Calculated properties

| Crystal | Symmetry | Functional | Result |
|---|---|---|---|
| Hf2IrH2 | No. 139 | r²SCAN | unit cell volume 122.4 Å³; number of atoms in the cell 10 |
| Mo5Ge3 | No. 193 | BLYP | unit cell volume (Z = 2) 259.4 Å³ |